With PBEsol, we obtain for Ge3 Hf1 Pd3 Sc2 (Amm2, #38) a density of states within about 0.4 eV of the Fermi level of 0.551 states/eV per atom.
With r²SCAN+D3(BJ), we obtain for Nb2W2S3Se5 (Pm) a density of states within about 0.4 eV of the Fermi level of 0.384 states/eV per atom.
With PBEsol, we obtain for Mo1 Si8 W3 (Cmmm, #65) (+1.2% biaxial strain in the (010) plane) a density of states within about 0.4 eV of the Fermi level of 0.129 states/eV per atom, an energy relative to the unstrained cell of 6.004 meV/atom and a mean in-plane stress, positive in tension of 6.000 GPa.
Calculations on MnPd3Ni12 (P4/mmm) with optB88-vdW yield a density of states within about 0.4 eV of the Fermi level of 1.440 states/eV per atom, a spin polarisation near the Fermi level of -44.79 % and a largest spin moment on one atom of 3.250 μB.
With AM05, we obtain for Al1 Ir1 O4 (Cmmm, #65) a density of states within about 0.4 eV of the Fermi level of 0.467 states/eV per atom.
With r2SCAN, we obtain for Ge1 Ni1 V1 (P6<sub>3</sub>mc, #186) a density of states within about 0.4 eV of the Fermi level of 0.867 states/eV per atom, a spin polarisation near the Fermi level of 24.75 % and a largest spin moment on one atom of 0.420 μB.
Calculations on a lanthanum-on-radium substitution (La<sub>Ra</sub>) in As3 Ra1 (C2/m, #12) (1 in 8) with PBEsol (remark: doubtful: the cell isn't fully relaxed) yield a density of states within about 0.4 eV of the Fermi level of 0.222 states/eV per atom.
With vdW-DF-cx, we obtain for Ir1 La4 O7 (C2/m, #12) a density of states within about 0.4 eV of the Fermi level of 0.252 states/eV per atom.
Calculations on Cu1 Fe1 Si1 (Cmcm, #63) (at 16 GPa) with LDA yield a density of states within about 0.4 eV of the Fermi level of 0.583 states/eV per atom and a largest spin moment on one atom of 0.993 μB.
Calculations on a neutral Ga vacancy (next to 6 Cu, 7 Ga and 1 Sc) in ScCu5Ga7 (C2) (26-atom cell) with r2SCAN yield a density of states within about 0.4 eV of the Fermi level of 0.283 states/eV per atom.
With r2SCAN, we obtain for a phosphorus-on-nitrogen substitution (P<sub>N</sub>) in N1 Ta1 Ti1 (P3m1, #156) (1 in 9) a density of states within about 0.4 eV of the Fermi level of 0.323 states/eV per atom.
Calculations on Ag1 Ge2 Te3 (C2/m, #12) (C2/m order) with PBEsol yield a density of states within about 0.4 eV of the Fermi level of 0.380 states/eV per atom and an energy relative to the Immm order of -0.422 meV/atom.
Calculations on Co1 Fe1 Mn1 Pt1 (Imm2, #44) (-3.6% uniaxial strain along [100]) with PBEsol yield a density of states within about 0.4 eV of the Fermi level of 1.302 states/eV per atom, a largest spin moment on one atom of 2.501 μB, an energy relative to the unstrained cell of 9.101 meV/atom and a uniaxial stress, positive in tension of -6.623 GPa.
Calculations on Au1 Ga1 Sc1 (P-6m2, #187) with PBEsol yield a density of states within about 0.4 eV of the Fermi level of 0.500 states/eV per atom, a shear modulus (Hill average) of 54.59 GPa, a Young's modulus (Hill average) of 141.1 GPa, an elastic constant C11 of 227.1 GPa, an elastic constant C12 of 113.8 GPa and an elastic constant C13 of 59.24 GPa.
With r²SCAN+rVV10, we obtain for S substituting for N (site 2 of 2) in TaCrN (P31m) (1 in 9) a density of states within about 0.4 eV of the Fermi level of 0.647 states/eV per atom.
Calculations on a neutral copper monovacancy (V<sub>Cu</sub>) in B5 Cu3 Pt9 (P-62m, #189) (34-atom cell) with HSE06 yield a density of states within about 0.4 eV of the Fermi level of 0.162 states/eV per atom.
Calculations on Nb2PtAl3 (P63/mmc) (on the lattice of Nb2NiAl3) with HSE06 yield a density of states within about 0.4 eV of the Fermi level of 0.250 states/eV per atom.
With LDA, we obtain for Na1 O9 Pb3 Ta2 (P-3m1, #164) a density of states within about 0.4 eV of the Fermi level of 0.626 states/eV per atom.
Calculations on O2 Sc2 Sn1 (I4/mmm, #139) with r2SCAN yield a density of states within about 0.4 eV of the Fermi level of 0.138 states/eV per atom.
With vdW-DF3-opt2, we obtain for a bismuth-on-selenium substitution (Bi<sub>Se</sub>) (site 3 of 4) in 4H(a)-TaSe<sub>2</sub> (1 in 24) a density of states within about 0.4 eV of the Fermi level of 0.697 states/eV per atom.
With r2SCAN, we obtain for Ga1 In6 Mg2 (Immm, #71) a density of states within about 0.4 eV of the Fermi level of 0.392 states/eV per atom.
With r2SCAN, we obtain for Mo substituting for V in V3Cu (Pm-3n) (1 in 24) (remark: doubtful) a density of states within about 0.4 eV of the Fermi level of 1.092 states/eV per atom, a spin polarisation near the Fermi level of 17.02 %, a net spin moment of the cell of 10.63 μB and a largest spin moment on one atom of 0.970 μB.
Calculations on Al5 W1 (P6<sub>3</sub>22, #182) with PBEsol+SOC yield a density of states within about 0.4 eV of the Fermi level of 0.188 states/eV per atom.
With MS-B86bl, we obtain for a neutral interstitial nitrogen atom (N<sub>i</sub>) in Ge1 Nb2 (I4/mcm, #140) (24-atom cell) a density of states within about 0.4 eV of the Fermi level of 0.637 states/eV per atom.
Calculations on ZrSc3Mo6Cr2 (R3m) with PBEsol yield a density of states within about 0.4 eV of the Fermi level of 0.990 states/eV per atom, a shear modulus (Hill average) of 56.10 GPa, a Young's modulus (Hill average) of 152.2 GPa, an elastic constant C11 of 267.6 GPa, an elastic constant C12 of 146.4 GPa and an elastic constant C13 of 130.3 GPa.
Calculations on C2 Cr3 N4 W3 (P3m1, #156) (on the lattice of Nb3Cr3C2N4) with HSE06 yield a density of states within about 0.4 eV of the Fermi level of 0.343 states/eV per atom, a spin polarisation near the Fermi level of 13.31 % and a largest spin moment on one atom of 2.722 μB.
With r2SCAN, we obtain for Hf1 O4 W1 (P4/nmm, #129) (-1% biaxial strain in the (001) plane) a density of states within about 0.4 eV of the Fermi level of 0.713 states/eV per atom, an energy relative to the unstrained cell of 4.969 meV/atom and a mean in-plane stress, positive in tension of -6.790 GPa.
Calculations on a neutral rhodium monovacancy (V<sub>Rh</sub>) in Al2 Cu1 Rh1 (Fm-3m, #225) (32-atom cell) with LDA yield a density of states within about 0.4 eV of the Fermi level of 0.378 states/eV per atom.
With HISS, we obtain for TiIr (Cmmm) a density of states within about 0.4 eV of the Fermi level of 0.267 states/eV per atom.
With PBEsol, we obtain for a chlorine-on-oxygen substitution (Cl<sub>O</sub>) (6-fold site) in hexagonal perovskite Ba<sub>3</sub>LaRu<sub>2</sub>O<sub>9</sub> (1 in 18) a density of states within about 0.4 eV of the Fermi level of 0.392 states/eV per atom, a spin polarisation near the Fermi level of -43.94 %, a net spin moment of the cell of 4.953 μB and a largest spin moment on one atom of 0.731 μB.
Calculations on C1 Ge1 Mo2 Si1 Sr1 (P4mm, #99) with r2SCAN yield a density of states within about 0.4 eV of the Fermi level of 0.429 states/eV per atom, a highest zone-centre vibration of the computed cell of 700.5 cm⁻¹ and an energy of mixing from SrMo2Si2C and SrMo2Ge2C in the P4/mmm structure of -3.843 meV/atom.
With TM, we obtain for Al2 Ba2 O9 Sn1 Sr1 (P-3m1, #164) (+0.75% biaxial strain in the (0001) plane) a density of states within about 0.4 eV of the Fermi level of 0.701 states/eV per atom.